DFT results

1. Ti₄Rh₄Bi₃As (titanium rhodium bismuth arsenide) (P-43m): DD-PBE0 onset of strong absorption (10 per μm) 1.778 eV, reflectance at 589 nm 58.76 %, refractive index at 589 nm 6.561, extinction coefficient at 589 nm 2.542, refractive index at 193 nm 1.179, extinction coefficient at 193 nm 2.428
2. wurtz-stannite CdCu₂SiS₄: HSE06 calculated band gap with spin-orbit coupling 2.34 eV; vs expt.: band gap = 2.45 eV (wurtz-stannite, 300 K, indirect)
3. CuZn2TeO6 (P21/c): r²SCAN volume 11 Å³/atom
4. K₃PS₃ (P2₁3): r2SCAN+rVV10 distance to the next valence band 0.00 eV
5. MnFeB₆ (manganese iron boride) (Cm): a learned potential, on a structure that the potential relaxed and DFT didn't volume by a learned potential, on a structure that it relaxed and DFT didn't 7.39 Å³ per atom, formation energy by a learned potential, on a structure that it relaxed and DFT didn't -0.100 eV per atom, energy above rivals by a learned potential, on a structure that it relaxed and DFT didn't 112 meV per atom
6. Ba₆AsTe₂I₃ (C2/m): HSE06 calculated band gap 0.0 eV
7. Rb2PO3 (C2/m): r²SCAN calculated least direct gap 4.85 eV
8. amorphous 52.2SnO₂·21.7GeO₂·8.7In₂O₃·17.4ZnO: r2SCAN+rVV10 (remark: a learned potential made the glass) mean Born charge (Ge) 3.57 e, mean Born charge (In) 3.36 e, mean Born charge (O) -2.03 e, mean Born charge (Sn) 4.06 e, mean Born charge (Zn) 2.26 e